Calculated properties

| Crystal | Symmetry | Case | experimental value | Functional | Remark | Result |
|---|---|---|---|---|---|---|
| tetragonal zirconium hafnium oxide (Zr3HfO8) | P-4m2 | - | - | PBEsol | doubtful | hole effective mass (harmonic mean over directions) 1.579 mₑ |
| Ba2BiTaO6 | R-3 | -1.6% biaxial strain in the (0001) plane | - | r2SCAN | - | hole effective mass (harmonic mean over directions) 0.393 mₑ; energy relative to the unstrained structure 5.892 meV atom⁻¹; ⟨σ_∥⟩ (tension positive) -3.712 GPa |
| trigonal mercury zinc telluride (HgZnTe2) | P3m1 | - | - | rSCAN | - | hole effective mass (harmonic mean over directions) 0.121 mₑ |
| anatase TiO2 | I4_1/amd | ε_biax = -1% in the (001) plane | unstrained TiO2 (anatase, I41/amd): hole mass 0.8 m_e (298 K) | PBEsol | - | hole effective mass (harmonic mean over directions) 1.437 mₑ; energy relative to the unstrained structure 2.044 meV atom⁻¹; ⟨σ_∥⟩ (tension positive) -2.745 GPa |
| rock-salt SrTe | Fm-3m | - | - | WC | - | hole effective mass (harmonic mean over directions) 0.329 mₑ |
| monoclinic mercury zinc sulfide (HgZnS2) | Cm | - | - | LDA | - | hole effective mass (harmonic mean over directions) 0.239 mₑ |
| monoclinic Cd4Zn4Se3Te5 | Pm | - | - | PW91 | - | hole effective mass (harmonic mean over directions) 0.177 mₑ |
| SnGeSb4Te8 | - | sheet, -1% uniaxial strain along a shortest lattice vector | - | PBE | - | hole effective mass (harmonic mean over directions) 0.402 mₑ; energy relative to the unstrained structure 0.678 meV atom⁻¹; uniaxial stress (tension positive) -0.799 N/m |
| cubic zinc oxide (ZnO) | F-43m | +2.4% uniaxial deformation along [110], cell otherwise fixed | unstrained ZnO (wurtzite, P63mc): hole mass 0.59 m_e | PBEsol | - | hole effective mass (harmonic mean over directions) 0.328 mₑ; energy relative to the unstrained structure 3.480 meV atom⁻¹; stress along the uniaxial loading direction (positive for tension) 5.135 GPa |
| monoclinic magnesium mercury sulfide (MgHgS10) | C2/m | - | - | PBE+D3(BJ) | doubtful: the gap is so narrow that the bands may be inverted | hole effective mass (harmonic mean over directions) 0.516 mₑ |
| rhombohedral AgNCO | R3m | at the lattice parameters of NaNCO | - | TASK | - | hole effective mass (harmonic mean over directions) 1.134 mₑ |
| rhombohedral ZrSiC2 | R3m | - | - | PBEsol | - | hole effective mass (harmonic mean over directions) 0.761 mₑ |
| WTeS | C2/m | - | - | vdW-DF2 | doubtful: the result may have an error that comes from the set-up or the analysis | hole effective mass (harmonic mean over directions) 1.103 mₑ |
| cubic KSrHfBiO6 | F-43m | ε_biax = +1.5% in the (001) plane | - | PBEsol | doubtful | hole effective mass (harmonic mean over directions) 1.346 mₑ |
| KYSe2 | R-3m | on the lattice of KYS2 | - | WC | - | hole effective mass (harmonic mean over directions) 0.380 mₑ |
| tetragonal yttrium gallium nitride (YGaN2) | P-4m2 | +1.5% (110) biaxial strain, out-of-plane dimension fixed | - | LAK | - | hole effective mass (harmonic mean over directions) 1.557 mₑ; energy relative to the unstrained structure 6.651 meV atom⁻¹; ⟨σ_∥⟩ (tension positive) 4.050 GPa |
| ScInGaN3 | P3m1 | - | - | LDA | - | hole effective mass (harmonic mean over directions) 0.657 mₑ |
| zinc blende AlAs | F-43m | uniaxial [110] strain of -2.4% | - | AM05 | - | hole effective mass (harmonic mean over directions) 0.237 mₑ; energy relative to the unstrained structure 4.570 meV atom⁻¹; stress along the uniaxial loading direction (positive for tension) -2.666 GPa |
| tetragonal BAlP2 | P-4m2 | - | - | r2SCAN | - | hole effective mass (harmonic mean over directions) 0.318 mₑ |
| trigonal ScAlNAs | P3m1 | - | - | PW91 | - | hole effective mass (harmonic mean over directions) 0.306 mₑ |
| rhombohedral NaNCO | R3m | under 2.5 GPa | - | PBEsol | - | hole effective mass (harmonic mean over directions) 2.189 mₑ; elastic stiffness constant C11 47.82 GPa; elastic stiffness constant C12 23.80 GPa; elastic stiffness constant C13 34.72 GPa; elastic stiffness constant C33 123.5 GPa |
| rhombohedral Zn2TiGeO6 | R3 | - | - | PBE+U | doubtful | hole effective mass (harmonic mean over directions) 1.343 mₑ |
| Y2InGaO6 | R3 | - | - | rSCAN | doubtful | hole effective mass (harmonic mean over directions) 2.590 mₑ |
| orthorhombic barium strontium titanium oxide (BaSrTi2O6) | Amm2 | uniaxial [001] strain of -0.75% | - | PBE | doubtful | hole effective mass (harmonic mean over directions) 1.230 mₑ |
| tetragonal Zn4GeSiO8 | I-4 | - | - | PW91 | doubtful | hole effective mass (harmonic mean over directions) 3.140 mₑ |
| tetragonal LuScP2O8 | I-4m2 | - | - | PBE | - | hole effective mass (harmonic mean over directions) 2.889 mₑ; arithmetic mean of the Voigt and Reuss shear moduli 70.54 GPa; modulus of elasticity (Hill average) 181.8 GPa; ω_max(Γ) of the simulation cell 1058 1/cm; ν_VRH 0.288; polycrystalline P-wave velocity 6.903 km/s |
| trigonal yttrium scandium nitride (YScN2) | P3m1 | at the lattice parameters of YAlN2 | - | rSCAN | doubtful | hole effective mass (harmonic mean over directions) 1.911 mₑ |
| BeTe | F-43m | -2% uniaxial strain along [111] | - | RPBE+D3 | - | hole effective mass (harmonic mean over directions) 0.275 mₑ |
| In2GaAlO6 | R3 | +1.6% biaxial strain in the (0001) plane, other dimensions held | - | WC | doubtful | hole effective mass (harmonic mean over directions) 2.167 mₑ |
| calcite-type GaBO3 | - | - | - | PBEsol | doubtful | hole effective mass (harmonic mean over directions) 1.380 mₑ |
| cubic K3Bi | - | under 1.5 GPa | - | GLLB-SC | - | hole effective mass (harmonic mean over directions) 0.663 mₑ |
| SnMgO2 | Cm | - | - | PBE+D3(BJ) | - | hole effective mass (harmonic mean over directions) 0.981 mₑ |